{"formula": "CoN2F2", "sg": "P-3m1", "xc": "HSE06", "calculated smallest valence-to-conduction band separation at the same k-point [eV]": 5.20}
{"formula": "C2H3KN4O4", "sg": "P21/c", "xc": "HSE06", "calculated smallest valence-to-conduction band separation at the same k-point [eV]": 3.31, "calculated SOC-corrected band gap [eV]": 3.30}
{"formula": "C2MgNa2O6", "sg": "#148", "xc": "r2SCANh", "calculated smallest valence-to-conduction band separation at the same k-point [eV]": 6.43}
{"formula": "MgIn2O4", "sg": "P4122", "xc": "HSE06", "calculated smallest valence-to-conduction band separation at the same k-point [eV]": 3.07, "calculated SOC-corrected band gap [eV]": 3.05}